We ran HSE06 + spin-orbit coupling on a MgS/MgS0.8125Se0.1875 heterostructure grown on ZnS0.5625Se0.4375(001) and found that its conduction band offset Ec(MgS0.8125Se0.1875) − Ec(MgS) is -0.065 eV, its valence band offset Ev(MgS) − Ev(MgS0.8125Se0.1875) is -0.509 eV, its calculated band gap of MgS is 4.544 eV and its calculated band gap of MgS0.8125Se0.1875 is 3.970 eV.
When Si0.65625Ge0.34375/Si on Si0.9375Sn0.0625(001) is calculated with HSE06 + spin-orbit coupling, the conduction band offset Ec(Si) − Ec(Si0.65625Ge0.34375) is -0.291 eV, the valence band offset Ev(Si0.65625Ge0.34375) − Ev(Si) is 0.203 eV, the calculated band gap of Si0.65625Ge0.34375 is 1.01 eV and the calculated band gap of Si is 0.918 eV.
When Sr0.5Ca0.5TiO3/CaTiO3 on AgNbO3(001) is calculated with a dielectric-dependent hybrid + spin-orbit coupling (remark: this method failed a lab check: barrier for electrons), the conduction band offset Ec(CaTiO3) − Ec(Sr0.5Ca0.5TiO3) is 0.0216 eV.
We ran HSE06 + spin-orbit coupling on an In0.1875Al0.8125As0.9375P0.0625/AlAs heterostructure grown on GaAs(001) and found that its conduction band offset Ec(AlAs) − Ec(In0.1875Al0.8125As0.9375P0.0625) is -0.046 eV, its valence band offset Ev(In0.1875Al0.8125As0.9375P0.0625) − Ev(AlAs) is 0.143 eV, its calculated band gap of In0.1875Al0.8125As0.9375P0.0625 is 1.875 eV and its calculated band gap of AlAs is 1.971 eV.
We ran HSE06 + spin-orbit coupling on In0.1875Ga0.8125As/InP on InP(001) and found that its conduction band offset Ec(InP) − Ec(In0.1875Ga0.8125As) is 0.219 eV, its valence band offset Ev(In0.1875Ga0.8125As) − Ev(InP) is 0.539 eV, its calculated band gap of In0.1875Ga0.8125As is 0.626 eV and its calculated band gap of InP is 1.384 eV.
When Al0.875Ga0.125N/GaN on GaN(0001) is calculated with HSE06 + spin-orbit coupling, the conduction band offset Ec(GaN) − Ec(Al0.875Ga0.125N) is -1.102 eV, the calculated band gap of Al0.875Ga0.125N is 4.799 eV and the calculated band gap of GaN is 3.223 eV.
We ran a dielectric-dependent hybrid + spin-orbit coupling on a BaZr0.75Ge0.25O3/PbZrO3 heterostructure grown on PbZrO3(001) (remark: this method failed a lab check: barrier for electrons) and found that its conduction band offset Ec(PbZrO3) − Ec(BaZr0.75Ge0.25O3) is -0.800 eV.
When β-Al1.25In0.5Ga0.25O3/β-AlGaO3 on β-Ga2O3(001) is calculated with a dielectric-dependent hybrid + spin-orbit coupling, the conduction band offset Ec(β-AlGaO3) − Ec(β-Al1.25In0.5Ga0.25O3) is 0.444 eV, the calculated band gap of β-Al1.25In0.5Ga0.25O3 is 5.597 eV and the calculated band gap of β-AlGaO3 is 6.044 eV.